Computed values

DD-RSH-CAM gives substitutional aluminum on the silicon site (Al_Si) in ordered SiSe0.5S1.5 (Cm) (remark: further charges may be stable) a (0/-) acceptor level above the valence band of 1.23 eV and a (0/-) acceptor level below the conduction band of 3.23 eV.

HSE06 gives a hydrogen interstitial defect (H_i) in OsTe2 (Pnnm) (remark: further charges may be stable) a (+/-) transition level above the valence band of 1.11 eV and a (+/-) transition level below the conduction band of 0.02 eV.